Computed values

Task: estimate the r2SCAN with independent particles and HSE06's gap, at 589 nm result for Ba3ZnMoO7 in Cmcm.
Answer: optical birefringence at λ = 589 nm (provided ħω is below the direct bandgap) 0.001 and n at 589 nm (for ħω < direct E_g) 2.25